BaInGe in P63/mmc
functional: r2SCAN meta-GGA
E$_{form}$: -0.6 eV per atom

LaSbS$_{2}$Br$_{2}$ in P2$_{1}$/c
functional: SCAN
E$_{form}$: -1.5 eV per atom

CaLaPtAg in Amm2
functional: r2SCAN meta-GGA
E$_{form}$: -0.7 eV per atom

Ni$_{6}$Y$_{2}$SiB in R$\bar{3}$m
functional: r2SCAN meta-GGA
E$_{form}$: -0.5 eV per atom